DFT results

* SrCaS₂ (space group P4/nmm): r²SCAN+rVV10 volume 25.1 A^3/atom